Computed values

When Cd4Te3S (space group R3m) is calculated with HSE06, the net magnetization is 0.00 μB/atom.
When CrB-type NbB (space group Cmcm, no. 63) is calculated with r²SCAN, the mean on-site force constant Φ_ii of Nb is 326 N/m and the mean on-site force constant Φ_ii of B is 202 N/m.
We ran r2SCAN+rVV10 on Pm-3m NiAl(110) on I-42d AgAlS2(101) (remark: this method failed a lab check: work of separation) and found that its work of separation W_sep is 1.44 J m-2.
We ran r²SCAN on Y2CoNi2 (space group Immm) and found that its yttrium 4d density of states at the Fermi energy per eV per yttrium atom is 0.76, its cobalt 3d density of states at the Fermi energy per eV per cobalt atom is 0.47 and its nickel 3d density of states at the Fermi energy per eV per nickel atom is 0.32.